Simulation summary

Within r²SCAN, orthorhombic PtPdMo (Cmme, #67) (2 + 2 superlattice) is found to have a mean bond length at the Pt site for 12-fold coordination of 2.792 Å.